Simulation summary

Formula & Symmetry & Theory & Remark & Result \\
\hline
rock salt LaP & - & r2SCAN with spin–orbit coupling & The undoped crystal's own electrons and holes change the coefficient by 10 μV/K or more up to 10¹⁹ per cm³ at 300 K, up to 10²⁰ at 600 K and up to 10²⁰ at 900 K, and the second set's often at heavier doping and lower temperature too. Those values, of which some even have their sign reversed, hang on the gap, and on giving electrons and holes the same relaxation time. r2SCAN usually makes a gap too narrow. HSE06 gives these bands a gap of 0.07 eV & undoped electrical conductivity over relaxation time at 300 K 0.97 ×10¹⁸ per Ω m s; undoped electrical conductivity over relaxation time at 600 K 4.3 ×10¹⁸ per Ω m s; undoped electrical conductivity over relaxation time at 900 K 9.7 ×10¹⁸ per Ω m s \\
tetragonal WO$_{3}$ & P4/ncc & r2SCAN with spin–orbit coupling & The undoped crystal's own electrons and holes change the coefficient by 10 μV/K or more up to 10¹⁸ per cm³ at 900 K, and the second set's often at heavier doping and lower temperature too. Those values hang on the gap, and on giving electrons and holes the same relaxation time. r2SCAN usually makes a gap too narrow. HSE06 gives these bands a gap of 2.33 eV & undoped electrical conductivity over relaxation time at 900 K 0.0048 ×10¹⁸ per Ω m s \\
TiNiGe & Pnma & HSE06 with spin–orbit coupling & - & undoped electrical conductivity over relaxation time at 300 K 19 ×10¹⁸ per Ω m s; undoped electrical conductivity over relaxation time at 600 K 23 ×10¹⁸ per Ω m s; undoped electrical conductivity over relaxation time at 900 K 29 ×10¹⁸ per Ω m s \\
TlBiTe$_{2}$ & R$\bar{3}$m & r2SCAN with spin–orbit coupling & The undoped crystal's own electrons and holes change the coefficient by 10 μV/K or more up to 10¹⁹ per cm³ at 300 K, up to 10¹⁹ at 600 K and up to 10²⁰ at 900 K, and the second set's often at heavier doping and lower temperature too. Those values, of which some even have their sign reversed, hang on the gap, and on giving electrons and holes the same relaxation time. r2SCAN usually makes a gap too narrow. HSE06 gives these bands a gap of 0.05 eV & σ$_{a}$/τ (undoped, 300 K) 0.76 ×10¹⁸ per Ω m s; σ$_{a}$/τ (undoped, 600 K) 3.8 ×10¹⁸ per Ω m s; σ$_{a}$/τ (undoped, 900 K) 9.0 ×10¹⁸ per Ω m s; undoped conductivity σ along lattice vector c divided by scattering time τ at 300 K 0.50 ×10¹⁸ per Ω m s; undoped conductivity σ along lattice vector c divided by scattering time τ at 600 K 2.7 ×10¹⁸ per Ω m s; undoped conductivity σ along lattice vector c divided by scattering time τ at 900 K 6.4 ×10¹⁸ per Ω m s \\
ordered SnSe$_{0.2}$S$_{0.8}$ & C2/m & HSE06 with spin–orbit coupling & - & undoped electrical conductivity over relaxation time at 300 K 0.60 ×10¹⁸ per Ω m s; undoped electrical conductivity over relaxation time at 600 K 4.7 ×10¹⁸ per Ω m s; undoped electrical conductivity over relaxation time at 900 K 11 ×10¹⁸ per Ω m s \\
ordered W$_{0.75}$Mo$_{0.25}$Se$_{2}$ & P$\bar{6}$m2 & HSE06 with spin–orbit coupling & - & σ$_{a}$/τ (undoped, 600 K) 3.3e-05 ×10¹⁸ per Ω m s; σ$_{a}$/τ (undoped, 900 K) 0.0045 ×10¹⁸ per Ω m s \\
Ag$_{2}$BiO$_{3}$ & Pnn2 & r2SCAN with spin–orbit coupling & The undoped crystal's own electrons and holes change the coefficient by 10 μV/K or more up to 10¹⁹ per cm³ at 900 K, and the second set's often at heavier doping and lower temperature too. Those values hang on the gap, and on giving electrons and holes the same relaxation time. r2SCAN usually makes a gap too narrow. HSE06 gives these bands a gap of 1.50 eV & undoped electrical conductivity over relaxation time at 600 K 0.00096 ×10¹⁸ per Ω m s; undoped electrical conductivity over relaxation time at 900 K 0.030 ×10¹⁸ per Ω m s \\
CuNbS$_{3}$ & Pnma & r2SCAN with spin–orbit coupling & The undoped crystal's own electrons and holes change the coefficient by 10 μV/K or more up to 10¹⁹ per cm³ at 600 K and up to 10²⁰ at 900 K, and the second set's often at heavier doping and lower temperature too. Those values hang on the gap, and on giving electrons and holes the same relaxation time. r2SCAN usually makes a gap too narrow & σ$_{a}$/τ (undoped, 300 K) 0.00041 ×10¹⁸ per Ω m s; σ$_{a}$/τ (undoped, 600 K) 0.11 ×10¹⁸ per Ω m s; σ$_{a}$/τ (undoped, 900 K) 0.78 ×10¹⁸ per Ω m s; relaxation-time-normalized electrical conductivity of the undoped crystal parallel to the b axis at 300 K 0.00035 ×10¹⁸ per Ω m s; relaxation-time-normalized electrical conductivity of the undoped crystal parallel to the b axis at 600 K 0.14 ×10¹⁸ per Ω m s; relaxation-time-normalized electrical conductivity of the undoped crystal parallel to the b axis at 900 K 1.3 ×10¹⁸ per Ω m s \\
stephanite (Ag$_{5}$SbS$_{4}$) & - & r2SCAN with spin–orbit coupling & The undoped crystal's own electrons and holes change the coefficient by 10 μV/K or more up to 10¹⁸ per cm³ at 900 K, and the second set's often at heavier doping and lower temperature too. Those values hang on the gap, and on giving electrons and holes the same relaxation time. r2SCAN usually makes a gap too narrow. HSE06 gives these bands a gap of 1.54 eV & undoped electrical conductivity over relaxation time at 600 K 0.00040 ×10¹⁸ per Ω m s; undoped electrical conductivity over relaxation time at 900 K 0.018 ×10¹⁸ per Ω m s \\
NaBeSb & P6$_{3}$/mmc & r2SCAN with spin–orbit coupling & The undoped crystal's own electrons and holes change the coefficient by 10 μV/K or more up to 10¹⁸ per cm³ at 900 K, and the second set's often at heavier doping and lower temperature too. Those values hang on the gap, and on giving electrons and holes the same relaxation time. r2SCAN usually makes a gap too narrow. HSE06 gives these bands a gap of 1.27 eV & σ$_{a}$/τ (undoped, 600 K) 0.00074 ×10¹⁸ per Ω m s; σ$_{a}$/τ (undoped, 900 K) 0.037 ×10¹⁸ per Ω m s; undoped conductivity σ along lattice vector c divided by scattering time τ at 900 K 0.014 ×10¹⁸ per Ω m s \\
CdInSbS & R3m & HSE06 with spin–orbit coupling & - & σ$_{a}$/τ (undoped, 300 K) 0.35 ×10¹⁸ per Ω m s; σ$_{a}$/τ (undoped, 600 K) 1.3 ×10¹⁸ per Ω m s; σ$_{a}$/τ (undoped, 900 K) 2.5 ×10¹⁸ per Ω m s; undoped conductivity σ along lattice vector c divided by scattering time τ at 300 K 0.14 ×10¹⁸ per Ω m s; undoped conductivity σ along lattice vector c divided by scattering time τ at 600 K 0.64 ×10¹⁸ per Ω m s; undoped conductivity σ along lattice vector c divided by scattering time τ at 900 K 1.5 ×10¹⁸ per Ω m s \\
Pb$_{2}$O$_{3}$ & Cmcm & r2SCAN with spin–orbit coupling & The undoped crystal's own electrons and holes change the coefficient by 10 μV/K or more up to 10¹⁸ per cm³ at 900 K, and the second set's often at heavier doping and lower temperature too. Those values hang on the gap, and on giving electrons and holes the same relaxation time. r2SCAN usually makes a gap too narrow. HSE06 gives these bands a gap of 1.86 eV & σ$_{a}$/τ (undoped, 900 K) 0.0042 ×10¹⁸ per Ω m s; relaxation-time-normalized electrical conductivity of the undoped crystal parallel to the b axis at 900 K 0.0046 ×10¹⁸ per Ω m s \\
CaMg$_{2}$Bi$_{2}$ & P$\bar{3}$m1 & r2SCAN with spin–orbit coupling & The undoped crystal's own electrons and holes change the coefficient by 10 μV/K or more up to 10¹⁸ per cm³ at 600 K and up to 10¹⁹ at 900 K, and the second set's often at heavier doping and lower temperature too. Those values hang on the gap, and on giving electrons and holes the same relaxation time. r2SCAN usually makes a gap too narrow. HSE06 gives these bands a gap of 0.51 eV & σ$_{a}$/τ (undoped, 300 K) 0.00010 ×10¹⁸ per Ω m s; σ$_{a}$/τ (undoped, 600 K) 0.047 ×10¹⁸ per Ω m s; σ$_{a}$/τ (undoped, 900 K) 0.48 ×10¹⁸ per Ω m s; undoped conductivity σ along lattice vector c divided by scattering time τ at 300 K 0.00014 ×10¹⁸ per Ω m s; undoped conductivity σ along lattice vector c divided by scattering time τ at 600 K 0.041 ×10¹⁸ per Ω m s; undoped conductivity σ along lattice vector c divided by scattering time τ at 900 K 0.35 ×10¹⁸ per Ω m s \\
Cu$_{2}$BeGeS$_{4}$ & I$\bar{4}$2m & HSE06 with spin–orbit coupling & - & σ$_{a}$/τ (undoped, 900 K) 0.00090 ×10¹⁸ per Ω m s; undoped conductivity σ along lattice vector c divided by scattering time τ at 900 K 0.00041 ×10¹⁸ per Ω m s \\
BaNb$_{2}$O$_{4}$ & Pbcm & r2SCAN with spin–orbit coupling & The undoped crystal's own electrons and holes change the coefficient by 10 μV/K or more up to 10¹⁸ per cm³ at 900 K, and the second set's often at heavier doping and lower temperature too. Those values hang on the gap, and on giving electrons and holes the same relaxation time. r2SCAN usually makes a gap too narrow & σ$_{a}$/τ (undoped, 600 K) 0.00087 ×10¹⁸ per Ω m s; σ$_{a}$/τ (undoped, 900 K) 0.033 ×10¹⁸ per Ω m s; relaxation-time-normalized electrical conductivity of the undoped crystal parallel to the b axis at 600 K 0.00065 ×10¹⁸ per Ω m s; relaxation-time-normalized electrical conductivity of the undoped crystal parallel to the b axis at 900 K 0.022 ×10¹⁸ per Ω m s; undoped conductivity σ along lattice vector c divided by scattering time τ at 600 K 0.00078 ×10¹⁸ per Ω m s; undoped conductivity σ along lattice vector c divided by scattering time τ at 900 K 0.029 ×10¹⁸ per Ω m s \\
Y$_{2}$CF$_{2}$ & P$\bar{3}$m1 & r2SCAN with spin–orbit coupling & The undoped crystal's own electrons and holes change the coefficient by 10 μV/K or more up to 10¹⁸ per cm³ at 900 K, and the second set's often at heavier doping and lower temperature too. Those values hang on the gap, and on giving electrons and holes the same relaxation time. r2SCAN usually makes a gap too narrow. HSE06 gives these bands a gap of 1.94 eV & σ$_{a}$/τ (undoped, 900 K) 0.0052 ×10¹⁸ per Ω m s; undoped conductivity σ along lattice vector c divided by scattering time τ at 900 K 0.0021 ×10¹⁸ per Ω m s \\
BaMg2Pb2 & P4/nmm & r2SCAN with spin–orbit coupling & The undoped crystal's own electrons and holes change the coefficient by 10 μV/K or more up to 10²¹ per cm³ at 300 K, up to 10²¹ at 600 K and up to 10²¹ at 900 K, and the second set's often at heavier doping and lower temperature too. Those values, of which some even have their sign reversed, hang on the overlap, and on giving electrons and holes the same relaxation time. r2SCAN can close a real gap. HSE06 gives these bands no gap & undoped electrical conductivity over relaxation time at 300 K 240 ×10¹⁸ per Ω m s; undoped electrical conductivity over relaxation time at 600 K 230 ×10¹⁸ per Ω m s; undoped electrical conductivity over relaxation time at 900 K 220 ×10¹⁸ per Ω m s \\
GeP2Se6 & R3 & HSE06 with spin–orbit coupling & - & σ$_{a}$/τ (undoped, 600 K) 0.00060 ×10¹⁸ per Ω m s; σ$_{a}$/τ (undoped, 900 K) 0.026 ×10¹⁸ per Ω m s; undoped conductivity σ along lattice vector c divided by scattering time τ at 600 K 0.00037 ×10¹⁸ per Ω m s; undoped conductivity σ along lattice vector c divided by scattering time τ at 900 K 0.016 ×10¹⁸ per Ω m s \\
TaS5 & P21/m & HSE06 with spin–orbit coupling & - & undoped electrical conductivity over relaxation time along the best-conducting direction at 300 K 420 ×10¹⁸ per Ω m s; undoped electrical conductivity over relaxation time along the best-conducting direction at 600 K 410 ×10¹⁸ per Ω m s; undoped electrical conductivity over relaxation time along the best-conducting direction at 900 K 410 ×10¹⁸ per Ω m s; undoped electrical conductivity normalised by relaxation time τ (second principal axis, 300 K) 54 ×10¹⁸ per Ω m s; undoped electrical conductivity normalised by relaxation time τ (second principal axis, 600 K) 55 ×10¹⁸ per Ω m s; undoped electrical conductivity normalised by relaxation time τ (second principal axis, 900 K) 57 ×10¹⁸ per Ω m s \\
Cu2ZnGeTe4 & I-4 & r2SCAN with spin–orbit coupling & The undoped crystal's own electrons and holes change the coefficient by 10 μV/K or more up to 10²⁰ per cm³ at 300 K, up to 10²⁰ at 600 K and up to 10²⁰ at 900 K, and the second set's often at heavier doping and lower temperature too. Those values, of which some even have their sign reversed, hang on the overlap, and on giving electrons and holes the same relaxation time. r2SCAN can close a real gap. HSE06 gives these bands a gap of 0.37 eV & σ$_{a}$/τ (undoped, 300 K) 3.7 ×10¹⁸ per Ω m s; σ$_{a}$/τ (undoped, 600 K) 6.2 ×10¹⁸ per Ω m s; σ$_{a}$/τ (undoped, 900 K) 9.6 ×10¹⁸ per Ω m s; undoped conductivity σ along lattice vector c divided by scattering time τ at 300 K 3.5 ×10¹⁸ per Ω m s; undoped conductivity σ along lattice vector c divided by scattering time τ at 600 K 5.6 ×10¹⁸ per Ω m s; undoped conductivity σ along lattice vector c divided by scattering time τ at 900 K 8.1 ×10¹⁸ per Ω m s \\
Ba$_{2}$InSbS$_{5}$ & Cmc2$_{1}$ & r2SCAN with spin–orbit coupling & - & σ$_{a}$/τ (undoped, 900 K) 0.0025 ×10¹⁸ per Ω m s; relaxation-time-normalized electrical conductivity of the undoped crystal parallel to the b axis at 900 K 0.00016 ×10¹⁸ per Ω m s; undoped conductivity σ along lattice vector c divided by scattering time τ at 900 K 0.00062 ×10¹⁸ per Ω m s \\
Sr$_{2}$Pb & Pnma & HSE06 with spin–orbit coupling & - & σ$_{a}$/τ (undoped, 300 K) 0.12 ×10¹⁸ per Ω m s; σ$_{a}$/τ (undoped, 600 K) 0.94 ×10¹⁸ per Ω m s; σ$_{a}$/τ (undoped, 900 K) 2.0 ×10¹⁸ per Ω m s; relaxation-time-normalized electrical conductivity of the undoped crystal parallel to the b axis at 600 K 0.51 ×10¹⁸ per Ω m s; relaxation-time-normalized electrical conductivity of the undoped crystal parallel to the b axis at 900 K 1.5 ×10¹⁸ per Ω m s \\
Sb$_{2}$Se$_{3}$ & P2$_{1}$/m & HSE06 with spin–orbit coupling & - & undoped electrical conductivity over relaxation time along the best-conducting direction at 600 K 0.084 ×10¹⁸ per Ω m s; undoped electrical conductivity over relaxation time along the best-conducting direction at 900 K 0.57 ×10¹⁸ per Ω m s; undoped electrical conductivity normalised by relaxation time τ (second principal axis, 600 K) 0.060 ×10¹⁸ per Ω m s; undoped electrical conductivity normalised by relaxation time τ (second principal axis, 900 K) 0.39 ×10¹⁸ per Ω m s \\
wurtzite CdO & - & r2SCAN with spin–orbit coupling & The undoped crystal's own electrons and holes change the coefficient by 10 μV/K or more up to 10¹⁹ per cm³ at 300 K, up to 10²⁰ at 600 K and up to 10²⁰ at 900 K, and the second set's often at heavier doping and lower temperature too. Those values, of which some even have their sign reversed, hang on the gap, and on giving electrons and holes the same relaxation time. r2SCAN usually makes a gap too narrow. HSE06 gives these bands a gap of 1.10 eV & undoped electrical conductivity over relaxation time at 300 K 0.082 ×10¹⁸ per Ω m s; undoped electrical conductivity over relaxation time at 600 K 0.83 ×10¹⁸ per Ω m s; undoped electrical conductivity over relaxation time at 900 K 2.2 ×10¹⁸ per Ω m s \\
Ag5InF8 & C2/m & r2SCAN with spin–orbit coupling & The undoped crystal's own electrons and holes change the coefficient by 10 μV/K or more up to 10¹⁸ per cm³ at 600 K and up to 10²⁰ at 900 K, and the second set's often at heavier doping and lower temperature too. Those values, of which some even have their sign reversed, hang on the gap, and on giving electrons and holes the same relaxation time. r2SCAN usually makes a gap too narrow. HSE06 gives these bands a gap of 2.23 eV; The holes are so heavy that they may hop rather than move in bands, which the calculation assumes & undoped electrical conductivity over relaxation time at 600 K 0.0056 ×10¹⁸ per Ω m s; undoped electrical conductivity over relaxation time at 900 K 0.14 ×10¹⁸ per Ω m s \\
C$_{7}$H$_{6}$CuIN$_{4}$ & C2 & r2SCAN with spin–orbit coupling & The undoped crystal's own electrons and holes change the coefficient by 10 μV/K or more up to 10¹⁸ per cm³ at 900 K, and the second set's often at heavier doping and lower temperature too. Those values hang on the gap, and on giving electrons and holes the same relaxation time. r2SCAN usually makes a gap too narrow. HSE06 gives these bands a gap of 2.79 eV; The holes are so heavy that they may hop rather than move in bands, which the calculation assumes & undoped electrical conductivity over relaxation time along the best-conducting direction at 900 K 0.00047 ×10¹⁸ per Ω m s; undoped electrical conductivity normalised by relaxation time τ (second principal axis, 900 K) 0.00021 ×10¹⁸ per Ω m s; undoped σ/τ along the least conducting axis at 900 K 8.8e-06 ×10¹⁸ per Ω m s \\
PtS$_{2}$ & R$\bar{3}$m & HSE06 with spin–orbit coupling & - & σ$_{a}$/τ (undoped, 900 K) 0.00065 ×10¹⁸ per Ω m s; undoped conductivity σ along lattice vector c divided by scattering time τ at 900 K 0.00044 ×10¹⁸ per Ω m s \\
K$_{5}$AuP$_{2}$ & P6$_{3}$/mmc & r2SCAN with spin–orbit coupling & The undoped crystal's own electrons and holes change the coefficient by 10 μV/K or more up to 10¹⁸ per cm³ at 600 K and up to 10¹⁹ at 900 K, and the second set's often at heavier doping and lower temperature too. Those values, of which some even have their sign reversed, hang on the gap, and on giving electrons and holes the same relaxation time. r2SCAN usually makes a gap too narrow. HSE06 gives these bands a gap of 1.23 eV & undoped electrical conductivity over relaxation time at 600 K 0.0024 ×10¹⁸ per Ω m s; undoped electrical conductivity over relaxation time at 900 K 0.069 ×10¹⁸ per Ω m s \\
MgTa$_{2}$S$_{4}$ & Imm2 & r2SCAN with spin–orbit coupling & The undoped crystal's own electrons and holes change the coefficient by 10 μV/K or more up to 10¹⁸ per cm³ at 300 K, up to 10¹⁹ at 600 K and up to 10²⁰ at 900 K, and the second set's often at heavier doping and lower temperature too. Those values, of which some even have their sign reversed, hang on the gap, and on giving electrons and holes the same relaxation time. r2SCAN usually makes a gap too narrow. HSE06 gives these bands a gap of 0.48 eV & σ$_{a}$/τ (undoped, 300 K) 0.013 ×10¹⁸ per Ω m s; σ$_{a}$/τ (undoped, 600 K) 0.42 ×10¹⁸ per Ω m s; σ$_{a}$/τ (undoped, 900 K) 1.8 ×10¹⁸ per Ω m s; relaxation-time-normalized electrical conductivity of the undoped crystal parallel to the b axis at 300 K 0.023 ×10¹⁸ per Ω m s; relaxation-time-normalized electrical conductivity of the undoped crystal parallel to the b axis at 600 K 0.72 ×10¹⁸ per Ω m s; relaxation-time-normalized electrical conductivity of the undoped crystal parallel to the b axis at 900 K 2.9 ×10¹⁸ per Ω m s \\
SrPt$_{3}$Al$_{2}$ & P6/mmm & HSE06 with spin–orbit coupling & - & σ$_{a}$/τ (undoped, 300 K) 180 ×10¹⁸ per Ω m s; σ$_{a}$/τ (undoped, 600 K) 190 ×10¹⁸ per Ω m s; σ$_{a}$/τ (undoped, 900 K) 200 ×10¹⁸ per Ω m s; undoped conductivity σ along lattice vector c divided by scattering time τ at 300 K 1400 ×10¹⁸ per Ω m s; undoped conductivity σ along lattice vector c divided by scattering time τ at 600 K 1400 ×10¹⁸ per Ω m s; undoped conductivity σ along lattice vector c divided by scattering time τ at 900 K 1500 ×10¹⁸ per Ω m s \\
BaSb3 & C2/m & HSE06 with spin–orbit coupling & - & undoped σ/τ along the least conducting axis at 300 K 13 ×10¹⁸ per Ω m s; undoped σ/τ along the least conducting axis at 600 K 15 ×10¹⁸ per Ω m s; undoped σ/τ along the least conducting axis at 900 K 17 ×10¹⁸ per Ω m s \\
Bi1 K1 P2 S6 & P2$_1$, monoclinic & r2SCAN with spin–orbit coupling & - & undoped electrical conductivity over relaxation time at 900 K 6.7e-05 ×10¹⁸ per Ω m s \\